Calculated properties

iridium(III) sulfide (Ir2S3) (space group R-3c) / r2SCAN meta-GGA / 11 component of the elastic stiffness tensor in Voigt notation: 312 GPa / 12 component of the elastic stiffness tensor in Voigt notation: 129 GPa / 13 component of the elastic stiffness tensor in Voigt notation: 133 GPa / 33 component of the elastic stiffness tensor in Voigt notation: 230 GPa / 44 component of the elastic stiffness tensor in Voigt notation: 135 GPa / 14 component of the elastic stiffness tensor in Voigt notation: -16.8 GPa
cadmium tetraphosphide (CdP4) (space group P2_1/c) / r2SCAN+rVV10 / shear modulus: 33 GPa / modulus of elasticity: 86 GPa
Li (110)/Ta2C (01−11) (anti-CdI2 structure) interface / r2SCAN+rVV10 / work of interfacial separation per unit area: 2.13 J/m2 / work of adhesion Wad (at most 2γ_metal): 1.10 J/m2 / contact angle (CA): 0 ° / metal–substrate distance: 2.15 Å
Mg3Hf2Ru (space group P4/mmm) / DFT (PBEsol) (remark: without LO-TO splitting) / highest optical phonon frequency at Γ: 250 cm^-1
Sr2RhPt3 (space group R-3m) / r2SCAN meta-GGA / NN Pt–Pt separation: 2.75 Å / minimum Rh–Pt interatomic distance: 2.75 Å / minimum Sr–Pt interatomic distance: 3.22 Å
YAuSnS3 (space group Pnma) / r2SCAN meta-GGA (remark: without LO-TO splitting) / highest optical phonon frequency at Γ: 365 cm^-1
BaAsSe3 (space group P2_1/c) / r2SCAN+rVV10 (remark: without LO-TO splitting) / highest optical phonon frequency at Γ: 318 cm^-1
MgC2 (space group P42/mnm), Zr substituting for Mg, 1 in 16 / HSE06 hybrid DFT / calculated largest gap near EF: 2.616 eV / calculated ε(lowest unoccupied) − ε(highest occupied): 0.815 eV
InGaN2 (space group Pmc21) / r2SCAN with spin–orbit coupling (remark: The undoped crystal's own electrons and holes change the coefficient by 10 μV/K or more up to 10¹⁸ per cm³ at 900 K, and the second set's often at heavier doping and lower temperature too. Those values hang on the gap, and on giving electrons and holes the same relaxation time. r2SCAN usually makes a gap too narrow. HSE06 gives these bands a gap of 1.60 eV) / intrinsic σ/τ along the a axis at 600 K: 0.0014 ×10¹⁸ per Ω m s / intrinsic σ/τ along the a axis at 900 K: 0.039 ×10¹⁸ per Ω m s / conductivity-to-relaxation-time ratio (undoped, b direction, 600 K): 0.0012 ×10¹⁸ per Ω m s / conductivity-to-relaxation-time ratio (undoped, b direction, 900 K): 0.035 ×10¹⁸ per Ω m s / intrinsic electrical conductivity in the c direction divided by the relaxation time at 600 K: 0.0012 ×10¹⁸ per Ω m s / intrinsic electrical conductivity in the c direction divided by the relaxation time at 900 K: 0.037 ×10¹⁸ per Ω m s
BaPtSn2Si (space group I4mm) / HSE06 hybrid DFT / vt (polycrystal): 2.387 km s⁻¹ / Debye temperature from elastic wave velocities: 272.8 K
eulytite (bismuth orthosilicate), point defect Sb_Bi, 1 of 8 replaced / HSE06 hybrid DFT / energy of substitution: 0.01 eV
Hf3Co2IrGa3 (space group P-62m) / r2SCAN meta-GGA / Ga 4s electron count per atom (filled states): 1.1 / barycentre of the filled part of the Ga 4s band referenced to the Fermi energy: -7.22 eV / Ga 4p electron count per atom (filled states): 2.4 / barycentre of the filled part of the Ga 4p band referenced to the Fermi energy: -3.23 eV
NaAuTe2 (space group P2_1/c) / r2SCAN+rVV10 / mean Na Bader volume: 10.4 Å^3 / mean Au Bader volume: 25.1 Å^3 / mean Te Bader volume: 40.3 Å^3
Zr4CuP (space group P4/mcc), Si as a dilute alloying solute / r2SCAN meta-GGA (remark: it replaces P) / dissolution energy at saturation: -0.35 eV / volume change: 3.3 Å³ per solute atom
Zr2Ni2AlBi (space group I-42d) / r2SCAN meta-GGA / phonon cut-off frequency ν_max: 325 cm^-1 / centroid of the phonon DOS: 187 cm^-1 / first-moment Debye temperature: 360 K / width of the largest phonon bandgap: 21 cm^-1 / energy of zero-point lattice vibrations: 34.9 meV per atom / specific heat cv at 298 K: 0.259 kJ/(kg K)
Sc3Zn3O (space group Fd-3m) / r2SCAN meta-GGA / number of interstitial electrons per formula unit: 0.24